Computed values

When KB4CN3 in P-6m2 is calculated with DFT (r2SCAN), the volume of the unit cell is 128.3 Å³ and the number of formula units Z is 1. We ran DFT (r2SCAN) on LaEuO2I2 in Pmma and found that its volume of the unit cell (12 atoms) is 320.3 Å³ and its volume per atom is 26.69 Å³. We ran DFT-PBEsol on Si4Ge7C5 in Pm, #6 and found that its volume of the unit cell is 251.3 Å³ and its number of formula units Z is 1. When Sn4HfZr3S12 in Pm is calculated with DFT (r2SCAN), the volume of the unit cell (20 atoms) is 496.9 Å³ and the volume per atom is 24.85 Å³. We ran DFT (r2SCAN) on TmNiSi2 in Cmcm, #63 and found that its volume of the unit cell is 250.1 Å³ and its number of atoms in the cell is 16. When Sr3ZrSn2O9 in Cmmm, #65 is calculated with DFT-PBE, the volume of the unit cell is 423.6 Å³ and the number of formula units Z is 2. When Ru2CuSn in P3, #143 is calculated with DFT (r2SCAN), the volume of the unit cell is 1196 Å³ and the number of formula units Z is 20. When CaSn2ZnO4 in I4mm is calculated with PBE+D3, the volume of the unit cell is 292.0 Å³ and the number of atoms in the cell is 16. We ran SevenNet-l3i5 (machine-learned potential) on CrB-type CaSi and found that its volume of the unit cell (8 atoms) is 190.4 Å³. When IrTeF7 in C2, #5 is calculated with r2SCAN+rVV10, the volume of the unit cell (36 atoms) is 480.2 Å³. When AuGa2AlAs4 in I-42m is calculated with hybrid DFT (HSE06), the volume of the unit cell (16 atoms) is 371.8 Å³. We ran vdW-DF2 on Ti2VS3 in P6322 and found that its volume of the unit cell (Z = 2) is 189.2 Å³. When Ti6TlSb in Pm-3, #200 is calculated with DFT (r2SCAN), the volume of the unit cell (8 atoms) is 146.2 Å³. When AgNi2Sn in P4/mmm, #123 is calculated with AM05, the volume of the unit cell is 57.13 Å³ and the number of formula units Z is 1. When rock-salt CrN in Fm-3m, #225 is calculated with MACE-MPA-0 (machine-learned potential) (remark: not the ground state), the volume of the unit cell is 69.22 Å³ and the number of formula units Z is 4. When Y3RuI3 in P21/m, #11 is calculated with r2SCAN+rVV10, the volume of the unit cell is 441.6 Å³ and the number of formula units Z is 2. We ran DFT-PBEsol on FrTl2NbSe3S in Cm, #8 and found that its volume of the unit cell is 520.2 Å³ and its number of atoms in the cell is 16. When Au2B in Pnnm, #58 is calculated with r2SCAN+SOC, the volume of the unit cell is 92.38 Å³ and the number of atoms in the cell is 6. We ran MEAM (force field) on NiFe in P2/m and found that its volume of the unit cell is 69.05 Å³ and its number of atoms in the cell is 6. When LaHf3N4 in P63/mmc, #194 is calculated with DFT (r2SCAN), the volume of the unit cell is 206.9 Å³ and the number of formula units Z is 2. We ran DFT (r2SCAN) on Ti3Pd2Al3 in Immm, #71 and found that its volume of the unit cell (16 atoms) is 249.0 Å³ and its volume per atom is 15.56 Å³. We ran r2SCAN+U on Na2HgNiF7 in Imma, #74 and found that its volume of the unit cell (Z = 4) is 574.6 Å³. When TaZrW2C4 in P2/m, #10 is calculated with HISS, the volume of the unit cell (8 atoms) is 86.63 Å³. We ran r2SCAN+U on K2Na2Li2Co2O5 in P42/mnm and found that its volume of the unit cell (26 atoms) is 358.3 Å³. We ran DFT (LDA) on AlSe in Immm, #71 and found that its volume of the unit cell (4 atoms) is 77.44 Å³. When La2PtSi2 in C2/m, #12 is calculated with DFT (r2SCAN), the volume of the unit cell is 474.6 Å³, the number of atoms in the cell is 20 and the volume per atom is 23.73 Å³. We ran CAM-B3LYP+SOC on Na2SnTeO6 in R-3 and found that its volume of the unit cell (hexagonal axes, 30 atoms) is 342.6 Å³. When Hf2GeTiO8 in Cmmm, #65 is calculated with hybrid DFT (HSE06), the volume of the unit cell is 266.1 Å³, the number of formula units Z is 2 and the volume per atom is 11.09 Å³. We ran DFT-PBEsol on TiB in Pnma and found that its volume of the unit cell is 83.22 Å³ and its number of formula units Z is 4. We ran DFT (r2SCAN) on Ba4TeO3 in Pm-3m, #221 and found that its volume of the unit cell is 230.3 Å³ and its number of formula units Z is 1. When CsK3Na4Se4 in P-43m, #215 is calculated with DFT (r2SCAN), the volume of the unit cell is 411.6 Å³ and the number of formula units Z is 1. We ran PET-OMAD-S (machine-learned potential) on rock-salt MgTe and found that its volume of the unit cell is 205.8 Å³ and its number of atoms in the cell is 8.